First-principles data

Fe5Rh6Zn (Immm) was studied in r²SCAN, where its energy above hull equals 3 meV/atom, its cohesive energy equals 5.09 eV/atom, its states at Fermi level equals 0.54 per eV per atom, its unenhanced Sommerfeld coefficient equals 15.4 mJ/(mol K²) and its density equals 9.94 g/cm³. Within r²SCAN, Sc12Ni5Al (Immm, orthorhombic) is found to have an energy above hull of 4 meV/atom, a cohesive energy of 4.52 eV/atom, a states at Fermi level of 0.93 per eV per atom, an unenhanced Sommerfeld coefficient of 39.4 mJ/(mol K²) and a density of 4.08 g/cm³. BaAu2ZnGa (I-4m2, tetragonal) was studied in r²SCAN, where its energy above hull equals 20 meV/atom, its cohesive energy equals 3.22 eV/atom, its states at Fermi level equals 0.43 per eV per atom, its unenhanced Sommerfeld coefficient equals 5.10 mJ/(mol K²), its density equals 9.62 g/cm³ and its formation energy with spin-orbit coupling equals -0.601 eV/atom. Within r²SCAN, NbNi6Zn (P4/mmm, tetragonal) is found to have an energy above hull of 0.0 meV/atom, a cohesive energy of 4.71 eV/atom, a states at Fermi level of 0.51 per eV per atom, an unenhanced Sommerfeld coefficient of 9.68 mJ/(mol K²) and a density of 9.23 g/cm³. Within r²SCAN, Sr2PtAl (Amm2, orthorhombic) is found to have an energy above hull of 72 meV/atom, a cohesive energy of 3.87 eV/atom, a states at Fermi level of 0.61 per eV per atom, an unenhanced Sommerfeld coefficient of 5.76 mJ/(mol K²), a density of 5.50 g/cm³ and a formation energy with spin-orbit coupling of -0.639 eV/atom. Within r²SCAN, Zr5FePb3 (P63/mcm, hexagonal) is found to have an energy above hull of 9 meV/atom, a cohesive energy of 4.96 eV/atom, a states at Fermi level of 0.62 per eV per atom, an unenhanced Sommerfeld coefficient of 13.23 mJ/(mol K²), a density of 9.52 g/cm³ and a formation energy with spin-orbit coupling of -0.351 eV/atom. Within r2SCAN+rVV10, Ba6Se3SCl2 (C2/m, monoclinic) is found to have an energy above hull of 9 meV/atom, a cohesive energy of 4.63 eV/atom, a states at Fermi level of 0.33 per eV per atom, an unenhanced Sommerfeld coefficient of 9.2 mJ/(mol K²) and a density of 4.78 g/cm³. Within r²SCAN, Mg8AgSn2 (C2/m, monoclinic) is found to have an energy above hull of 93 meV/atom, a cohesive energy of 2.20 eV/atom, a states at Fermi level of 0.32 per eV per atom, an unenhanced Sommerfeld coefficient of 8.2 mJ/(mol K²), a density of 3.66 g/cm³ and a formation energy with spin-orbit coupling of -0.099 eV/atom. La3Ni2Pt13 (P6/mmm, hexagonal) was studied in r²SCAN, where its energy above hull equals 0.0 meV/atom, its cohesive energy equals 6.07 eV/atom, its states at Fermi level equals 0.68 per eV per atom, its unenhanced Sommerfeld coefficient equals 29.0 mJ/(mol K²), its density equals 15.69 g/cm³ and its formation energy with spin-orbit coupling equals -0.770 eV/atom. Within r²SCAN, MnNi2Al3 (P4/mmm, tetragonal) is found to have an energy above hull of 8 meV/atom, a cohesive energy of 4.44 eV/atom, a states at Fermi level of 0.42 per eV per atom, an unenhanced Sommerfeld coefficient of 5.94 mJ/(mol K²) and a density of 5.64 g/cm³. Within r²SCAN, Nb5Mo4Ni (P4/mmm, tetragonal) is found to have an energy above hull of 48 meV/atom, a cohesive energy of 6.03 eV/atom, a states at Fermi level of 0.74 per eV per atom, an unenhanced Sommerfeld coefficient of 17.5 mJ/(mol K²) and a density of 9.25 g/cm³. Within r²SCAN, NaBeMnSe3 (Cmcm) is found to have an energy above hull of 33 meV/atom, a cohesive energy of 3.57 eV/atom, a states at Fermi level of 0.23 per eV per atom, an unenhanced Sommerfeld coefficient of 3.24 mJ/(mol K²) and a density of 4.30 g/cm³. LuNiGe2 (Immm, orthorhombic) was studied in r²SCAN, where its energy above hull equals 0.0 meV/atom, its cohesive energy equals 4.85 eV/atom, its states at Fermi level equals 0.34 per eV per atom, its unenhanced Sommerfeld coefficient equals 3.20 mJ/(mol K²) and its density equals 9.35 g/cm³. Within r²SCAN, CuRhTeO6 (P-31c) is found to have an energy above hull of 75 meV/atom, a cohesive energy of 4.04 eV/atom, a states at Fermi level of 0.42 per eV per atom, an unenhanced Sommerfeld coefficient of 8.82 mJ/(mol K²), a density of 6.63 g/cm³ and a formation energy with spin-orbit coupling of -0.850 eV/atom. UAsSe (P4/nmm) was studied in r²SCAN, where its energy above hull equals 0.0 meV/atom, its cohesive energy equals 4.96 eV/atom, its states at Fermi level equals 0.54 per eV per atom, its unenhanced Sommerfeld coefficient equals 3.84 mJ/(mol K²), its density equals 9.37 g/cm³ and its formation energy with spin-orbit coupling equals -1.322 eV/atom. Experimentally, UAsSe (P4/nmm) has a density of 9.831 g/cm³ (PbFCl type, X-ray diffraction). Within r2SCAN+rVV10, BaSrCuAl (R3m, rhombohedral) is found to have an energy above hull of 90 meV/atom, a cohesive energy of 3.12 eV/atom, a states at Fermi level of 0.93 per eV per atom, an unenhanced Sommerfeld coefficient of 8.80 mJ/(mol K²) and a density of 3.68 g/cm³.